Within r2SCAN, tetragonal MgZnSe₂ in P4̄m2, no. 115 ((001) plane strained biaxially by +0.75%) is found to have an a-axis lattice constant of 4.125 Å, a cell length c of 5.775 Å, a density of 4.185 g/cm^3, a mean nearest-neighbor separation of 2.498 Å, a minimum first-shell distance around Mg of 2.558 Å and a longest Mg bond length in the first coordination shell of 2.558 Å.